Simulation summary

lithium nickel neptunium oxide (Li$_{2}$NiNpO$_{6}$) (No. 1) by r2SCAN+U -> hole mass 7° off the (010) normal 1.3 mₑ, hole effective mass at 21 degrees from the crystallographic c direction 2.8 mₑ, hole mass 23° off the a-axis 4.1 mₑ